r2SCAN predicts that barium yttrium fluoride (Ba₃Y₂F₁₂) (P4/mbm, no. 127) has a highest polar longitudinal frequency of 470 cm-1. r2SCAN gives MgGa₂GeN₄ (I4̄2m, no. 121) an energy above hull of 24 meV/atom, a cohesive energy of 4.47 eV/atom and a density of 5.27 g/cm³. r2SCAN predicts that Ca2Ir2Zn3 (C2/m) has a bulk modulus of 70 GPa. r2SCAN+rVV10 predicts that scandium niobium nitride (ScNbN₂) (P6₃/mmc, no. 194) has a density of 6.41 g/cm³, an energy above competing phases of -111 meV/atom and a cohesive energy of 7.10 eV/atom. vdW-DF3-opt1 predicts that Ca₂SiO₄ (Pbam, no. 55) has a hole mass (harmonic mean over directions) of 1.882 m_e. r2SCAN+U predicts that Fe₄OF₇ (Cmc2₁, no. 36) has a distance to the next valence band of its spin of 0.00 eV and a distance to the valence top of the other spin of 0.38 eV. r2SCAN+D3(BJ) predicts that a 2D form of hafnium tantalum titanium selenide (HfTaTi₂Se₈) (C2/m, no. 12) (2 layers thick) has a cleavage energy of 0.4 J/m2. r2SCAN gives lanthanum manganese cobalt carbide (LaMnCoC₂) (I4̄m2, no. 119) a volume of 13 Å³/atom. r2SCAN predicts that PdCu₅Al₆ intermetallic (Cmmm, no. 65) has a states at the Fermi level of 0.19 per eV per atom. r2SCAN gives BiSbO₄ (P1̄, no. 2) a lattice thermal conductivity along a at 300 K by the Boltzmann equation in r2SCAN of 2.80 W/(m K), a lattice thermal conductivity along b at 300 K by the Boltzmann equation in r2SCAN of 2.99 W/(m K), a lattice thermal conductivity along c at 300 K by the Boltzmann equation in r2SCAN of 2.41 W/(m K), a free path beyond which half of the heat is carried at 300 K by the Boltzmann equation in r2SCAN of 34.6 nm, a mean lattice thermal conductivity with one isotope of each element at 300 K by the Boltzmann equation in r2SCAN of 2.70 W/(m K) and a share of the heat-carrying phonons' scattering that is by four-phonon collisions at 300 K by the Boltzmann equation in r2SCAN of 8.8 %. r2SCAN+DMFT at 600 K with a fixed double counting predicts that L12 MnPt₃ has a magnetic ions' share of the states at the poorer edge of the gap by DMFT, taken as 0 if there is no gap or a wide band sets it of 0.00 % and a mean lasting moment of the Mn atoms by DMFT of 3.91 μB. PBEsol gives tungsten aluminum boride (W₄Al₃B₄) (Immm, no. 71) a shear modulus of 154 GPa and a Young's modulus of 384 GPa.